{"compound": "BaCu(SeO3)2", "space_group": "C2/c", "method": "DFT-r2SCAN", "elastic constant C46 [GPa]": -9.6}